First-principles data

* BaCaBiBr (space group R-3m): r2SCAN+rVV10 size of the Ca NMR quadrupolar coupling CQ 0.598 MHz, Ca NQR frequency ν_NQR (highest line) 0.128 MHz, electric field gradient (EFG) Vzz at bismuth nuclei 0.196 ×10²¹ V/m², Bi quadrupolar asymmetry parameter ηQ 0.00, size of the Bi NMR quadrupolar coupling CQ 2.00 MHz, Bi NQR frequency ν_NQR (highest line) 0.334 MHz
* ZnICl (space group Cmmm): r2SCAN+rVV10 size of the I NMR quadrupolar coupling CQ 681 MHz, I NQR frequency ν_NQR (highest line) 193 MHz, electric field gradient (EFG) Vzz at chlorine nuclei -11.3 ×10²¹ V/m², Cl quadrupolar asymmetry parameter ηQ 0.29, size of the Cl NMR quadrupolar coupling CQ 22.2 MHz, Cl NQR frequency ν_NQR (highest line) 11.3 MHz
* orthorhombic GeSbS (space group Pnna): r2SCAN+rVV10 size of the S NMR quadrupolar coupling CQ 26.5 MHz, S NQR frequency ν_NQR (highest line) 13.8 MHz
* triclinic KMo₂SbO₈ (space group P1̄): DFT (r2SCAN) size of the Sb NMR quadrupolar coupling CQ 415 MHz, Sb NQR frequency ν_NQR (highest line) 124 MHz
* orthorhombic La₂CrN₃ (lanthanum chromium nitride) (space group Immm): DFT (r2SCAN) size of the Cr NMR quadrupolar coupling CQ 36.7 MHz, Cr NQR frequency ν_NQR (highest line) 19.1 MHz
* tetragonal intermetallic La₂Cu₄AlSn₃ (space group P4̄m2): DFT (r2SCAN) size of the Al NMR quadrupolar coupling CQ 8.98 MHz, Al NQR frequency ν_NQR (highest line) 2.69 MHz
* monoclinic intermetallic Sc₂Pd₂Al₃ (space group C2/m): DFT (r2SCAN) size of the Pd NMR quadrupolar coupling CQ 68.4 MHz, Pd NQR frequency ν_NQR (highest line) 18.4 MHz
* rhombohedral RbScO₂ (rubidium scandium oxide) (space group R3̄m): DFT (r2SCAN) size of the Sc NMR quadrupolar coupling CQ 18.3 MHz, Sc NQR frequency ν_NQR (highest line) 3.91 MHz, electric field gradient (EFG) Vzz at oxygen nuclei -0.32 ×10²¹ V/m², O quadrupolar asymmetry parameter ηQ 0.00, size of the O NMR quadrupolar coupling CQ 0.197 MHz, O NQR frequency ν_NQR (highest line) 0.059 MHz